First-principles data

According to r²SCAN, Ca3CrN3 (Cmcm) has a maximum local spin magnetic moment μ_spin within a sphere of 0.71 Bohr magnetons.
At the r²SCAN level, Cu₂Cr₃TiS₈ (R3̄m) shows a mean Cu Bader volume of 13.3 Å³, a mean Cr Bader volume of 9.6 Å³, a mean Ti Bader volume of 8.8 Å³ and a mean S Bader volume of 22.2 Å³.
At the HSE06 + SOC level, the junction between InₓAl₁₋ₓN (x = 0.3125) and InₓGa₁₋ₓN (x = 0.0625), coherently strained to (101̄0)-oriented GaN shows a calculated Eg(In₀.₃₁₂₅Al₀.₆₈₇₅N) of 3.025 eV and a calculated Eg(In₀.₀₆₂₅Ga₀.₉₃₇₅N) of 2.991 eV.
According to r²SCAN, Tb₂InGe₂ (P4/mbm) has a r2SCAN superconducting gap anisotropy on the Fermi surface of 66 %, an intrinsic coherence length ξ0 from r²SCAN of 257 nm, a clean-limit London penetration depth (r2SCAN) of 69 nm, an electron–phonon coupling constant times mean square phonon energy in r2SCAN of 117 meV² and a r2SCAN logarithmically averaged phonon energy ħω_log of 11.3 meV.
At the r2SCAN+rVV10 level, CsAgCl4 (C2/c) shows a shear modulus of 5 GPa and a modulus of elasticity of 15 GPa.
According to r²SCAN, Mg3PtCu2 (P-3m1) has a ħω_p (intraband, unscreened) of 7.24 eV, a lowest unscreened intraband plasma energy over electric-field directions of 7.14 eV, an energy of the lowest plasmon mode of 14.43 eV, a localized surface plasmon resonance quality factor −ε1/ε2 at 633 nm of 1.3, a percentage of solar radiation absorbed by an opaque slab of 20 % and a light transmittance τv of a 10 nm layer of 30 %.
According to r²SCAN, Li₂ZrAlB₈ (P6/mmm) has an E_f of -0.3 eV per atom.
According to r2SCAN+rVV10, Ba₂ScGaS₅ (Cmc2₁) has an ω_max of 397 1/cm, an ωLO,max at Γ of 397 1/cm, an average phonon wavenumber of 189 1/cm, a Debye temperature θD from the average phonon frequency of 362 K, a widest phononic band gap of 0 1/cm and a zero-point energy correction of 35.1 meV per atom.
According to PBEsol+DMFT at 600 K with a fixed double counting, ZrFe6Ga6 (Immm) has a magnetic-ion character at the poorer band edge in DMFT, set to 0 if gapless or if a wide band determines the gap of 0.00 % and an average long-lived magnetic moment of the Fe atoms from DMFT of 1.49 Bohr magnetons.
According to r2SCAN+rVV10, SrLu₂S₄ (Pnma) has an E_f of -2.4 eV per atom.
According to r²SCAN, Bi₂MgTiO₆ (bismuth magnesium titanate) (P2₁/c) has an energy above the hull (EAH) of 33 meV per atom, a cohesion energy of 5.03 eV per atom, a density of 8.08 g/cm^3 and a ΔEf with SOC of -2.133 eV per atom.
At the r2SCAN+D3(BJ) level, Li₄NI (P4/nmm) shows an E_f of -0.6 eV per atom.
At the r2SCAN+rVV10 level, RbPtPaTe₃ (Cmcm) shows a Pt–Te nearest-neighbor distance of 2.67 Å, a Pa–Te nearest-neighbor distance of 2.98 Å and a Rb–Te nearest-neighbor distance of 3.60 Å.
According to r²SCAN, La₈RuGa₂ (C2/m) has a ħω_p (intraband, unscreened) of 2.36 eV, a lowest unscreened intraband plasma energy over electric-field directions of 2.18 eV, an energy of the lowest plasmon mode of 10.97 eV, a localized surface plasmon resonance quality factor −ε1/ε2 at 633 nm of 0.15, a percentage of solar radiation absorbed by an opaque slab of 37 % and a light transmittance τv of a 10 nm layer of 17 %.
At the r2SCAN + SOC level, electrons in VFe4AlSi2 (R-3m) (remark: The undoped crystal's own electrons and holes change the coefficient by 10 μV/K or more up to 10¹⁹ per cm³ at 600 K and up to 10²⁰ at 900 K, and the second set's often at heavier doping and lower temperature too. Those values, of which some even have their sign reversed, hang on the gap, and on giving electrons and holes the same relaxation time) shows a Seebeck coefficient S at T = 300 K and doping concentration 1e+18 cm⁻³ of -818 μV K⁻¹, a Seebeck coefficient S at T = 300 K and doping concentration 1e+19 cm⁻³ of -620 μV K⁻¹, a Seebeck coefficient S at T = 300 K and doping concentration 1e+20 cm⁻³ of -422 μV K⁻¹ and a Seebeck coefficient S at T = 300 K and doping concentration 1e+21 cm⁻³ of -231 μV K⁻¹.
According to r²SCAN, ZnS(001) contacted by V₃Ir has an interface energy of 1.38 J/m2.
According to r2SCAN+rVV10, C₂₆H₂₀N₂O₂S₄ (P1̄) has a single-crystal elastic constant C45 of -1.5 GPa, a single-crystal elastic constant C46 of -0.7 GPa and a single-crystal elastic constant C56 of -0.9 GPa.
According to PBEsol, Mg5PdGa (P4/mmm) has an E_f of -0.3 eV per atom.
At the r²SCAN level, MgHg₂ZnTe₄ (P3m1) shows an E_f of -0.5 eV per atom.
At the r²SCAN level, Ag₂Si (Immm) shows a lowest optical phonon frequency at Γ (imaginary shown as negative) of 51.63 1/cm.
According to HSE06+D3(BJ), a two-dimensional (2D) nanosheet of HfTiSnS₆ (R3) (number of layers: 1) has a calculated Eg^dir of 1.878 eV and a directionally averaged hole effective mass (harmonic mean) of 0.307 m_0.
According to HSE06, LaZrTaN₃ (P2₁/m) has a calculated fundamental gap including spin–orbit effects of 0.00 eV.
According to r2SCAN+rVV10, MgInBi (Pnma) has a lightness (L*) of 82, a CIE 1976 a* coordinate of 2, a CIE 1976 b* coordinate of 2 and a CIELAB chroma of 2.
At the r²SCAN level, RhIn₂Sn (Cmcm) shows a plasma energy ħω_p of 4.47 eV, an rms Fermi velocity ⟨v_F²⟩^(1/2) of 7.04 ×10⁵ m/s, a bulk resistivity × electron mean free path of 18.2 ×10⁻¹⁶ Ω m², a min. plasma freq. of 4.15 eV, a maximum Drude plasma frequency of 5.03 eV and a product of resistivity and electron mean free path along the most favourable axis of 14.8 ×10⁻¹⁶ Ω m².
At the r2SCAN+rVV10 level, P41212 Ti5Si4(001) on I4/mmm Ba2ZnN2(001) shows a smallest cross-interface atomic separation of 1.88 Å and an interfacial dipole of 2.83 eV.
At the PET-OMat-S (machine-learned potential) level, Fe3Al5 (P4/mmm) shows a lowest optical phonon frequency at Γ (imaginary shown as negative) of 131.9 1/cm.
At the PBEsol level, Se_Sb (site 2 of 2) in Cs₃RbAu₂Sb₂ (Pm) (sublattice concentration 1/8) shows an a-axis length of 6.542 Å, a unit-cell parameter b of 6.954 Å, a unit cell dimension c of 7.261 Å, a mean distance between the dopant and its 2 nearest neighbours of 2.639 Å and a volumetric strain based on volume per atom of -1.648 %.
At the HSE06+BSE level, monoclinic indium niobate shows a binding energy of the lowest zero-momentum exciton of 0.546 eV, an excitation energy of the lowest-lying bright excitonic state of 4.530 eV and an index of refraction at 589 nm (excitons included) of 2.304.
As measured, GeO (amorphous) has a refractive index of 1.78. According to r2SCAN+rVV10 shifted to the HSE06 gap, GeO (Pca21) has a refractive index in the long-wavelength limit of 2.24, a high-frequency dielectric constant of 5.01, an index of refraction at 589 nm of 2.36, a long-wavelength Δn of 0.024, a 589 nm birefringence of 0.018 and a constringence of 13.
At the HSE06 level, C14H23NOSi (P-1) shows a calculated lowest direct bandgap of 6.77 eV and a calculated fundamental gap including spin–orbit effects of 6.49 eV.
At the r²SCAN level, ZrFeSi (Pnma) shows a mean Zr Bader volume of 13.9 Å³, a mean Fe Bader volume of 13.8 Å³ and a mean Si Bader volume of 18.5 Å³.
At the r²SCAN level, La₂NiO₃F₂ (Cccm) shows an AFM–PM transition temperature TN of 189 K, a TMF of 382 K and a Weiss constant θ of -362 K.